crystal  symmetry  system  functional  remark  result
InAlP2  P-4m2  Cr on In's site, in the growth that favours it most  r2SCAN with HSE06 band edges  -  defect formation energy at the valence band maximum (q = +1) 0.98 eV; defect formation energy at the valence band maximum (q = 0) 1.49 eV; defect formation energy at the valence band maximum (q = -1) 2.76 eV; defect formation energy at the valence band maximum (q = -2) 4.87 eV
anti-Ruddlesden-Popper Ca4Sb2O  I4/mmm  calcium vacancy defect (Vac_Ca), Wyckoff position 4c at (0, 0.5, 0), growth conditions giving the defect its lowest formation energy  r2SCAN+rVV10 with HSE06 band edges  -  defect formation energy at the valence band maximum (q = 0) 1.98 eV; defect formation energy at the valence band maximum (q = -1) 1.99 eV; defect formation energy at the valence band maximum (q = -2) 2.05 eV
AcSF  P4/nmm  sulfur interstitial (S_i), optimal growth conditions for forming the defect  r2SCAN with HSE06 band edges  further charges may be stable  defect formation energy at the valence band maximum (q = +2) 0.45 eV; defect formation energy at the valence band maximum (q = +1) 1.38 eV; defect formation energy at the valence band maximum (q = 0) 2.28 eV; defect formation energy at the valence band maximum (q = -1) 5.92 eV
C3H12NNaO8P2  P-1  F on O's site, site 2i at 0.36 0.3 0.97, in equilibrium with the phases into which the crystal would decompose  r2SCAN+rVV10 with HSE06 band edges  -  defect formation energy at the valence band maximum (q = +1) -2.20 eV; defect formation energy at the valence band maximum (q = -1) 4.26 eV
MgSnAsP  I2_12_12_1  arsenic-on-phosphorus antisite (As_P), optimal growth conditions for forming the defect  r2SCAN+rVV10 with HSE06 band edges  -  defect formation energy at the valence band maximum (q = +2) 0.81 eV; defect formation energy at the valence band maximum (q = 0) -0.05 eV
double perovskite Sr2ZnMoO6  I4/m  strontium-site terbium (Tb_Sr), optimal growth conditions for forming the defect  r2SCAN with HSE06 band edges  further charges may be stable  defect formation energy at the valence band maximum (q = +1) -1.97 eV; defect formation energy at the valence band maximum (q = 0) 0.93 eV
AsP5  Cm  Ge on P's site, site 2a at 0.04 0 0.49, in the growth that favours it most  r2SCAN+rVV10 with HSE06 band edges  -  defect formation energy at the valence band maximum (q = 0) 0.71 eV; defect formation energy at the valence band maximum (q = -1) 0.76 eV
Cu2GaBS4  I-4  hydrogen interstitial defect (H_i), optimal growth conditions for forming the defect  r2SCAN with HSE06 band edges  -  defect formation energy at the valence band maximum (q = +1) 0.94 eV; defect formation energy at the valence band maximum (q = 0) 2.34 eV; defect formation energy at the valence band maximum (q = -1) 3.27 eV
monoclinic strontium zinc tungstate  -  oxygen-site fluorine (F_O), Wyckoff site 4e at 0.31, 0.24, 0.03, growth conditions giving the lowest defect formation energy  r2SCAN with HSE06 band edges  further charges may be stable; The perfect crystal gains by a distortion that a defect or a carrier set off in another calculation, so it is probably unstable at 0 K, and these numbers are for the undistorted form  defect formation energy at the valence band maximum (q = +1) -2.48 eV; defect formation energy at the valence band maximum (q = 0) 1.11 eV
titanium dioxide(B)  C2/m  oxygen-site sulfur (S_O), Wyckoff 4i, x = 0.13, y = 0, z = 0.5, growth conditions giving the defect its lowest formation energy  r2SCAN with HSE06 band edges  further charges may be stable  defect formation energy at the valence band maximum (q = +4) -7.99 eV; defect formation energy at the valence band maximum (q = +3) -5.51 eV; defect formation energy at the valence band maximum (q = +2) -3.72 eV; defect formation energy at the valence band maximum (q = 0) 1.51 eV
Ba₂Y₂O₅ (barium yttrium oxide)  C2/m, No. 12  manganese atom occupying an yttrium lattice site, in the growth that favours it most  r2SCAN with HSE06 band edges  further charges may be stable  defect formation energy at the valence band maximum (q = +1) 0.05 eV; defect formation energy at the valence band maximum (q = -1) 4.26 eV
BaP4Te2  Pnma  phosphorus vacancy defect (Vac_P), Wyckoff position 4c at (0.38, 0.25, 0.12), growth conditions giving the defect its lowest formation energy  r2SCAN+rVV10 with HSE06 band edges  further charges may be stable  defect formation energy at the valence band maximum (q = +3) 1.10 eV; defect formation energy at the valence band maximum (q = +2) 1.04 eV; defect formation energy at the valence band maximum (q = +1) 0.38 eV; defect formation energy at the valence band maximum (q = 0) 1.46 eV; defect formation energy at the valence band maximum (q = -1) 2.42 eV